Calculated properties

crystal  symmetry  functional  result
Mg$_4$Rh$_2$Ag$_3$  No. 164  PET-OMAD-S (machine-learned potential)  cell volume (9 atoms) 144.1 Å³
InGa$_2$Se$_3$  No. 8  rev-vdW-DF2  cell volume V 636.6 Å³; number of atoms in the cell 24
NbP  No. 187  PET-OMAD-S (machine-learned potential)  unit cell volume (2 atoms) 31.08 Å³; volume per atom 15.54 Å³
B$_6$P$_3$AsSb$_2$  No. 156  LAK  volume of the conventional unit cell 173.7 Å³; number of atoms in the cell 12
tetragonal CaFeCoSi2  I-4m2, no. 119  BEEF-vdW  unit cell volume 152.3 Å³; number of formula units Z 2; volume per atom 15.23 Å³
Ti$_2$GaO  No. 160  r2SCAN+D3(BJ)-ATM  conventional cell volume (hexagonal axes, 12 atoms) 151.2 Å³; volume per atom 12.60 Å³
gamma-Cu3Sn  Fm-3m  PET-OMAD-S (machine-learned potential)  cell volume 221.8 Å³; number of atoms in the cell 16
La$_2$Y$_2$BiSb  No. 74  SevenNet-l3i5 (machine-learned potential)  unit cell volume 761.8 Å³; number of formula units Z 4
atokite (Pd$_3$Sn)  -  r2SCAN  cell volume V 64.08 Å³; number of atoms in the cell 4
TaCoSe5  Cmcm  r2SCAN+rVV10  cell volume V 582.6 Å³; number of formula units Z 4
ZnIn$_2$Ga  No. 160  r2SCAN  unit cell volume (hexagonal axes, Z = 3) 271.2 Å³; volume per atom 22.60 Å³
Fe$_3$Zn  No. 166  PET-OMat-S (machine-learned potential)  volume of the unit cell (hexagonal axes) 134.2 Å³; number of formula units Z 3